ScIrGa (Pnma) by PET-OMat-S (machine-learned potential) => cell volume V (12 atoms) 208.1 Å³, volume per atom 17.34 Å³
BaPdF6 (R-3) by r²SCAN => volume of the unit cell (hexagonal axes) 377.0 Å³, number of formula units Z 3